Calculated properties

With PET-OMAD-S (machine-learned potential), we obtain for SnGe2Si2 [R3m, No. 160] a volume of the unit cell (hexagonal axes) of 711.6 Å³, a number of formula units Z of 6 and a volume per atom of 23.72 Å³. Calculations on ReGa26As27 [F-43m] with r2SCANh yield a unit-cell volume of 4879 Å³ and a number of atoms in the cell of 216.